Calculated properties

Sn2PbSrO6 (space group R3, rhombohedral) by r²SCAN+rVV10 -> unit cell volume (hexagonal axes, Z = 3) 447.9 Å³, volume per atom 14.93 Å³
Zn2PbS2Se (space group P3m1, trigonal) by SevenNet-0 (machine-learned potential) -> unit cell volume 302.6 Å³, number of formula units Z 2
PdCaH2 (space group R-3m, rhombohedral) by BEEF-vdW -> unit cell volume (hexagonal axes, 12 atoms) 183.6 Å³
Co3Fe3Mn2 (space group Pmm2, orthorhombic) by PBEsol (remark: doubtful) -> unit cell volume (Z = 1) 80.02 Å³
Al2PbS4 (space group I422, tetragonal) by PET-MAD-S 1.6 (machine-learned potential) -> unit cell volume 325.4 Å³, number of atoms in the cell 14, volume per atom 23.24 Å³
Ni5Sr6O15 (space group R-3, rhombohedral) by r²SCAN+U -> unit cell volume (hexagonal axes, 156 atoms) 1938 Å³
βII-lithium iron orthosilicate by r²SCANh -> unit cell volume (16 atoms) 162.4 Å³
Mo4InC2As (space group P-6m2) by PET-OMAD-S (machine-learned potential) -> unit cell volume (8 atoms) 110.3 Å³
C18H4F4N4S4 (space group P-1, triclinic) by HSE06+D3 -> unit cell volume (34 atoms) 426.9 Å³
PbIn2I5Cl (space group P1, triclinic) by r2SCAN -> unit cell volume 369.4 Å³, number of formula units Z 1, volume per atom 41.04 Å³
Mo2Ga3BiLu2O12 (space group I41/acd, tetragonal) by r²SCAN+U -> unit cell volume 1968 Å³, number of formula units Z 8
ordered Hf0.5Ti0.5Mn2 (space group R3m, rhombohedral) by r2SCAN -> unit cell volume (hexagonal axes) 267.8 Å³, number of atoms in the cell 18, volume per atom 14.88 Å³
MgLiF3 (space group Pm-3m, cubic) by PBE+D3(BJ) -> unit cell volume (5 atoms) 58.18 Å³, volume per atom 11.64 Å³
TaWCr2 (space group Fm-3m) by PET-OMAD-S (machine-learned potential) -> unit cell volume (16 atoms) 221.7 Å³
Be17Ca12O29 (space group F-43m, cubic) by r2SCAN -> unit cell volume 2842 Å³, number of atoms in the cell 232
AuCaGe2 (space group Cmcm, orthorhombic) by PET-MAD-S 1.6 (machine-learned potential) -> unit cell volume 344.4 Å³, number of formula units Z 4, volume per atom 21.52 Å³